formula	space group	case	functional	r2SCAN BTE mode-averaged phonon linewidth normalized by frequency at 300 K [%]	r2SCAN BTE coherent share of κ$_{lat}$ at 300 K [%]
CaFeO$_{2}$	P$\bar{4}$2$_{1}$m, #113	temperature: 300	Boltzmann equation in r2SCAN	3.05	7.30